Calculated properties

1. Ta3InC2S2 (P63/mmc): DFT-r2SCAN cell volume 248.5 Å³, number of atoms in the cell 16
2. Ti5Ni3 (P4/mmm): SevenNet-0 (machine-learned potential) cell volume (Z = 1) 113.1 Å³
3. AgAuLa2Mg4 (Amm2): PET-OMAD-S (machine-learned potential) cell volume 390.1 Å³, number of atoms in the cell 16
4. AlZn2 (Cmmm): DFT-HSE06 cell volume 189.0 Å³, number of formula units Z 4, volume per atom 15.75 Å³
5. MoWSn2Te8 (P3m1): rev-vdW-DF2 cell volume 332.6 Å³, number of formula units Z 1, volume per atom 27.72 Å³
6. aluminate sodalite WAl6Ca4O16 (I-43m): PBE+D3 (remark: D3 may have made this false) cell volume (Z = 2) 826.2 Å³
7. Yb2O5C (Cmcm): DFT-r2SCAN cell volume 371.5 Å³, number of formula units Z 4
8. GaAgSe2 (Amm2): N12 cell volume (Z = 2) 182.3 Å³
9. Tl2HgIn2Cl6 (P-1): r²SCAN+rVV10 cell volume (Z = 1) 301.2 Å³, volume per atom 27.38 Å³
10. TiZr2Pb3O9 (Pm): DFT-r2SCAN cell volume 211.2 Å³, number of atoms in the cell 15
11. ZrNbWPd (Immm): HSEsol cell volume (Z = 4) 269.2 Å³
12. Rb4GeP4Se12 (Pca21): BLYP (remark: it relaxed far from the starting structure) cell volume 3208 Å³, number of formula units Z 4
13. PtGe2Se4 (P2/m): DFT-r2SCAN cell volume (Z = 1) 186.1 Å³
14. LuRbSe2 (R-3m): HSEsol cell volume (hexagonal axes) 343.8 Å³, number of atoms in the cell 12, volume per atom 28.65 Å³
15. ilmenite-type ZnGeO3 (R-3): DFT-r2SCAN cell volume (hexagonal axes, Z = 6) 296.3 Å³
16. K2HI (P4/mmm): AM05 cell volume 154.7 Å³, number of atoms in the cell 4, volume per atom 38.67 Å³
17. La4Te3SeCl4 (Fmm2): HSE06+D3(BJ) cell volume 1629 Å³, number of atoms in the cell 48
18. Pb4MgTiNb2O12 (Pmm2): DFT-r2SCAN cell volume (20 atoms) 264.4 Å³
19. Li4CaP2 (Cmmm): DFT-r2SCAN (remark: doubtful: two programs disagree under PBEsol) cell volume (Z = 2) 251.6 Å³, volume per atom 17.97 Å³
20. Ba3Mo2As4 (C2/m): DFT-r2SCAN cell volume 1629 Å³, number of atoms in the cell 54, volume per atom 30.16 Å³
21. WRh (Amm2): DFT-PBEsol cell volume (Z = 6) 174.8 Å³
22. MgGeTe2 (P4/mmm): TPSSh cell volume 104.3 Å³, number of atoms in the cell 4
23. In2RuZr6 (P-62m): DFT-HSE06 cell volume 197.0 Å³, number of atoms in the cell 9
24. γ-CuTi-type AgZr: PET-MAD-S 1.6 (machine-learned potential) cell volume (4 atoms) 80.54 Å³